First-principles data

We ran r²SCAN+rVV10 on rhombohedral GaVO4 [R-3] and found that its unit cell volume (hexagonal axes, Z = 6) is 444.2 Å³.
When Hf3ZrSb2As2 [P-6m2] is calculated with PET-MAD-S 1.6 (machine-learned potential), the unit-cell volume (16 atoms) is 349.1 Å³ and the volume per atom is 21.82 Å³.
When LiBO2 [P2/c] is calculated with r²SCAN+rVV10, the unit cell volume is 149.4 Å³, the number of atoms in the cell is 16 and the volume per atom is 9.340 Å³.
We ran SevenNet-l3i5+D3(BJ) (machine-learned potential) on trigonal BeS [P-3m1] and found that its unit cell volume (Z = 2) is 60.73 Å³.
When monoclinic Ba4AsSe2I [P2/m] is calculated with HSE, the unit cell volume (8 atoms) is 310.8 Å³ and the volume per atom is 38.85 Å³.
We ran HSE on orthorhombic Mg3RuPd2InGe2 [Amm2] and found that its unit cell volume is 302.4 Å³ and its number of atoms in the cell is 18.
When monoclinic CuFeF5 [C2/m] is calculated with r²SCAN+U, the volume of the unit cell is 359.8 Å³, the number of formula units Z is 4 and the volume per atom is 12.85 Å³.
We ran HISS+SOC on monoclinic Pb3S2Se [C2/c] and found that its volume of the unit cell (Z = 4) is 650.9 Å³.
When GaP [R-3m] is calculated with GGA-PBE, the cell volume (hexagonal axes) is 251.9 Å³, the number of atoms in the cell is 12 and the volume per atom is 21.00 Å³.
We ran MACE-MPA-0 (machine-learned potential) on hexagonal Co3PtNi3 [P6_3/m] and found that its unit cell volume is 164.5 Å³ and its number of formula units Z is 2.
We ran GGA-PBEsol on CsRbTe [F-43m] and found that its unit cell volume (12 atoms) is 644.1 Å³.
We ran GGA-PBEsol on tetragonal Zr5TaSi4 [P4/m] and found that its unit cell volume is 177.0 Å³ and its number of atoms in the cell is 10.
We ran r²SCAN on monoclinic Ce2VWN6 [P2_1/c] and found that its volume of the conventional unit cell (Z = 2) is 233.0 Å³ and its volume per atom is 11.65 Å³.
When RuOs [P-6m2] is calculated with r²SCAN, the cell volume V is 27.50 Å³ and the number of atoms in the cell is 2.
When rutile GeO2 [P4_2/mnm] is calculated with HSE, the cell volume V (Z = 2) is 55.62 Å³.
We ran HISS on Rb3LaCl6 [R-3] and found that its cell volume (hexagonal axes, Z = 3) is 1156 Å³.
When FeB-type TiSi [Pnma] is calculated with GGA-PBEsol, the volume of the conventional unit cell is 116.0 Å³ and the number of formula units Z is 4.
When rhombohedral CaGeTe2O8 [R-3m] is calculated with GGA-PBEsol, the conventional cell volume (hexagonal axes) is 507.9 Å³ and the number of formula units Z is 3.
When ScAu2Zn2Ga [P-3m1] is calculated with r²SCAN, the unit-cell volume (Z = 1) is 101.5 Å³.
When cubic Pt3Cd [Pm-3m] is calculated with r²SCAN, the unit-cell volume is 64.17 Å³ and the number of formula units Z is 1.
We ran GGA-PBEsol on rhombohedral Mn2Pd4InAs [R-3m] and found that its cell volume V (hexagonal axes) is 365.0 Å³, its number of formula units Z is 3 and its volume per atom is 15.21 Å³.
When orthorhombic MgHfZnCd [Pmmm] is calculated with PET-OMAD-S (machine-learned potential), the conventional cell volume is 75.00 Å³ and the number of atoms in the cell is 4.
We ran GGA-PBEsol on tetragonal Th2Cu [I4/mcm] and found that its unit-cell volume (Z = 4) is 292.5 Å³.
When orthorhombic VZr2CN2 [Imm2] is calculated with HSE, the unit cell volume (12 atoms) is 133.4 Å³.
When hexagonal CaAu2 [P6/mmm] is calculated with GGA-PBEsol, the unit-cell volume (Z = 1) is 65.20 Å³.
We ran r²SCAN on FrNa2AsO4 [I-42m] and found that its cell volume V (Z = 2) is 277.4 Å³ and its volume per atom is 17.34 Å³.
When orthorhombic Sc3AlN [Cmmm] is calculated with r²SCAN+D3(BJ)-ATM, the volume of the conventional unit cell is 341.8 Å³, the number of formula units Z is 4 and the volume per atom is 17.09 Å³.
When cubic YCu3Ti4O12 [Im-3] is calculated with r²SCAN+U, the volume of the conventional unit cell is 408.4 Å³ and the number of formula units Z is 2.
When hexagonal ZnGa6ON6 [P6_3] is calculated with r²SCAN, the unit cell volume is 321.2 Å³ and the number of atoms in the cell is 28.
We ran GGA-PBE on hcp Lu and found that its cell volume V (2 atoms) is 58.18 Å³.
We ran r²SCAN+rVV10 on monoclinic CsRb3S2 [P2_1/m] and found that its unit-cell volume is 422.8 Å³ and its number of atoms in the cell is 12.
We ran WC on α-cristobalite SiO2 and found that its unit cell volume is 156.4 Å³ and its number of atoms in the cell is 12.